[r2SCAN and r2SCAN+rVV10] rhombohedral CsGeI3: highest polar longitudinal frequency = 169 cm-1
[r²SCAN] MoSc2O6 (space group P42/mnm, no. 136): highest polar longitudinal frequency = 789 cm-1
[r2SCAN and r2SCAN+rVV10] ordered MgSnAs1.5P0.5 (space group C2, no. 5): highest polar longitudinal frequency = 360 cm-1
[r²SCAN] GaInZn3O6 (space group R3m, no. 160): highest polar longitudinal frequency = 639 cm-1
[r2SCAN and r2SCAN+rVV10] ordered Hg0.25Cd0.75Te (space group P-43m, no. 215): highest polar longitudinal frequency = 161 cm-1
[r²SCAN] Bi4Ba8O17 (space group P1, no. 1): highest polar longitudinal frequency = 621 cm-1
[r²SCAN] Ta6Mg3O11 (space group P-3m1, no. 164): highest polar longitudinal frequency = 726 cm-1
[r2SCAN and r2SCAN+rVV10] CsGaS2-mC16 (space group C2/c): highest polar longitudinal frequency = 381 cm-1
[r²SCAN] dolomite-type MgSnB2O6: highest polar longitudinal frequency = 1413 cm-1
[r²SCAN] Ag2SrS2 (space group P-3m1, no. 164): highest polar longitudinal frequency = 256 cm-1
[r2SCAN+U and HSE06] colquiriite-type CrCaLiF6: highest polar longitudinal frequency = 651 cm-1
[r²SCAN] KReO4 (space group I41/a): highest polar longitudinal frequency = 972 cm-1
[r²SCAN] Mg2Ag3F7 (space group I4/mmm, no. 139): highest polar longitudinal frequency = 600 cm-1
[r²SCAN] Cu2Sr2SeSF2 (space group P4mm, no. 99): highest polar longitudinal frequency = 391 cm-1
[r2SCAN+U and HSE06] LaFeTeO6 (space group P-31c): highest polar longitudinal frequency = 723 cm-1
[r2SCAN+U and HSE06] Al4Mn13Sb2Si2O28 (space group C2/m, no. 12): highest polar longitudinal frequency = 971 cm-1
[r2SCAN+U and HSE06] MnBO3 (space group C2/c, no. 15): highest polar longitudinal frequency = 1378 cm-1
[r2SCAN and PBEsol+U] MoMnN2 (space group Pbcm, no. 57): highest polar longitudinal frequency = 667 cm-1
[r²SCAN] BiSO4F (space group C2/m, no. 12): highest polar longitudinal frequency = 1291 cm-1
[r2SCAN and HSE06] CuY4O7 (space group C2/m, no. 12): highest polar longitudinal frequency = 684 cm-1
[r2SCAN and r2SCAN+rVV10] NH4BAsO4F (space group Cc, no. 9): highest polar longitudinal frequency = 3497 cm-1
[r2SCAN and r2SCAN+rVV10] KAs4O6Cl (space group P6/mmm): highest polar longitudinal frequency = 730 cm-1
[r²SCAN] ordered Cd0.5Zn0.5GeP2 (space group I-4, no. 82): highest polar longitudinal frequency = 399 cm-1
[r2SCAN and r2SCAN+rVV10] LiReO2F4 (space group P-421m) (remark: has imaginary modes): highest polar longitudinal frequency = 1064 cm-1
[r²SCAN] GaO (space group P41212, no. 92): highest polar longitudinal frequency = 774 cm-1
[r²SCAN] Ca2Pd(PO4)2 (space group C2/m): highest polar longitudinal frequency = 1180 cm-1
[r2SCAN and HSE06] GaEu3O6 (space group Cmc21, no. 36): highest polar longitudinal frequency = 670 cm-1
[r²SCAN] KNa2CuO2 (space group I4mm): highest polar longitudinal frequency = 712 cm-1
[r²SCAN] CuLa3SiS7 (space group P63, no. 173): highest polar longitudinal frequency = 560 cm-1
[r2SCAN and r2SCAN+rVV10] CaSb2F12 (space group C2): highest polar longitudinal frequency = 724 cm-1
[PBEsol+U] 9R-BaRuO3 (space group R-3m): highest polar longitudinal frequency = 726 cm-1
[r²SCAN] Cu2CaSiS4 (space group I-42m, no. 121): highest polar longitudinal frequency = 550 cm-1